crystal	case	functional	remark	result
Se in place of Si at the interface of Sc3Si5(11-20) on Si(001)	1.12×10¹⁴ per cm²	r2SCAN	an idealized interface; this method failed its lab check	Schottky barrier height for electrons, φ_Bn 0.09 eV; Schottky barrier height to p-type material, φ_Bp 0.68 eV
Pm-3m NiAl (110) contact on R3m BaTiO3 (11-20)	-	r²SCAN+rVV10 with HSE06 band edges	this method failed a lab check: a barrier's change between two metals on one substrate	n-type barrier height 0.194 eV; p-type barrier height 3.47 eV
Ag (110)–HfS2 monolayer interface	-	r²SCAN+rVV10 with HSE06 band edges	this method failed a lab check: a barrier's change between two contacts, against spectra	n-type barrier height 0.244 eV; p-type barrier height 1.81 eV
TiN (001)–SrHfO3 (001) interface	-	r²SCAN+rVV10 with HSE06 band edges	-	n-type barrier height 1.31 eV
W(110) on LiF(001) (rock salt structure)	-	r²SCAN+rVV10 with HSE06 band edges	-	n-type barrier height 5.76 eV
NbIr/AlGaN2 (10-10) stack	-	r²SCAN with HSE06 band edges	this method failed its lab check	n-type barrier height 1.78 eV; p-type barrier height 2.40 eV
monolayer ZrNCl on Ag(111)	-	r²SCAN+rVV10 with HSE06 band edges	this method failed a lab check: a barrier's change between two contacts, against spectra	n-type barrier height 0.156 eV; p-type barrier height 2.73 eV
Fm-3m VH2 (110) contact on R-3c Ba3W2O9 (01-12)	-	r²SCAN+rVV10 with HSE06 band edges	this method failed a lab check: a barrier's change between two metals on one substrate	n-type barrier height 0.654 eV; p-type barrier height 4.27 eV
VN (100)–InSe monolayer interface	-	r²SCAN+rVV10 with HSE06 band edges	this method failed a lab check: a barrier's change between two contacts, against spectra	n-type barrier height 0.0476 eV; p-type barrier height 2.36 eV
PtGa2/α-Ga2O3 (0001) stack	-	r²SCAN with HSE06 band edges	this method failed its lab check	n-type barrier height 1.26 eV; p-type barrier height 3.37 eV
V2H on InGaAs2(001)	-	r²SCAN with HSE06 band edges	this method failed its lab check	n-type barrier height -0.10 eV; p-type barrier height 0.61 eV
I4/mmm SrGa4(112) on P-4m2 CdZnTe2(001) [zincblende (100)]	-	r²SCAN+rVV10 with HSE06 band edges	this method failed a lab check: a barrier's change between two metals on one substrate	n-type barrier height 0.537 eV; p-type barrier height 0.992 eV
Fm-3m Pt(111) on Immm CsS(010)	-	r²SCAN+rVV10 with HSE06 band edges	this method failed a lab check: a barrier's change between two metals on one substrate	n-type barrier height 2.10 eV; p-type barrier height 0.61 eV
P6/mmm TaB2(10-11) on Fm-3m ZrO2(110), fit 2	-	r²SCAN+rVV10 with HSE06 band edges	this method failed a lab check: a barrier's change between two metals on one substrate	n-type barrier height 1.16 eV; p-type barrier height 3.83 eV
V (100)–SnSe monolayer interface	-	r²SCAN+rVV10 with HSE06 band edges	the sheet didn't stay whole; this method failed a lab check: a barrier's change between two contacts, against spectra	n-type barrier height 0.478 eV; p-type barrier height 1.067 eV
Lu3Si5/InGaAs2 (001) stack	-	r²SCAN with HSE06 band edges	this method failed a lab check: a barrier's change between two contacts on one III–V crystal; this method failed a lab check: a barrier's change between two nitrides or other such compounds on Si or Ge	n-type barrier height -0.17 eV; p-type barrier height 0.69 eV